Simulation summary

When ScGa2 in Imma is calculated with DFT-r2SCAN, the bare conduction-electron plasma energy Ep is 4.36 eV, the minimum principal-axis bare plasma energy ħω_p,min is 4.01 eV, the lowest bulk plasmon energy is 14.70 eV, the fraction of incident sunlight absorbed by an opaque specimen is 43 %, the luminous transmittance of a 10 nm thick film is 20 % and the energy width ΔE of the hyperbolic window is 0.00 eV.
When Ca2Ir2Al in Immm, no. 71 is calculated with DFT-r2SCAN, the Al quadrupolar coupling magnitude is 17.9 MHz and the highest nuclear quadrupole resonance frequency of aluminum is 5.20 MHz.
When the LiPb(11-20)/rhombohedral GeTe(11-20) interface is calculated with r2SCAN+rVV10 with HSE06 band edges (remark: this method failed a lab check: a barrier's change between two metals on one substrate), the barrier height ΦBn is 0.42 eV.
We ran PET-MAD-S 1.6 (machine-learned potential) on HfIrCu in Cmcm, no. 63 (-2.25% (010) biaxial strain) and found that its lowest optical-branch frequency at the BZ center (negative for an imaginary mode) is 88.56 1/cm.
We ran r2SCAN+rVV10 on a neutral Zn monovacancy in chalcopyrite ZnSiSb2 (zinc-rich environment) and found that its formation energy is 1.3 eV.
We ran DFT-PBEsol on LaLu5IrSe2 in Amm2, no. 38 and found that its Debye temperature from elastic constants is 202.6 K.
When ZnInGaTe2Se2 in P1, no. 1 is calculated with r2SCAN+rVV10, the electron mass 18° off the [01−1] direction is 0.14 m_0, the electron mass 23° off the [1−10] direction is 0.15 m_0 and the electron effective mass at 15° from the normal to the ab plane is 0.25 m_0.
When Na2AcYS4 in P2/m, no. 10 is calculated with MS0, the heat of formation is -2.0 eV per atom.
We ran DFT-r2SCAN on K3NiO2 in P42/mnm, no. 136 (-2% (110) biaxial strain) and found that its spin polarisation in the vicinity of the Fermi level is -100 % and its largest atomic spin magnetic moment is 0.789 Bohr magnetons.
When TbHoO2(OH)2 in Pm is calculated with DFT-HSE06 (remark: 4f levels left out), the theoretical E_gap is 5.6 eV.
We ran HSE06 with r2SCAN's spin-orbit shift on a PtSSe/MoSTe van der Waals heterostructure and found that its theoretical band gap of MoSTe is 1.49 eV and its theoretical band gap of PtSSe is 2.11 eV.
When V3B4 in Immm, no. 71 (T/K = 600) is calculated with DFT-r2SCAN, the cubic-to-harmonic force ratio in percent at classical thermal displacements is 16, the percentage contribution of four-phonon processes to the scattering of heat-carrying phonons is 2 and the wave-like tunneling share of κL in percent is 1.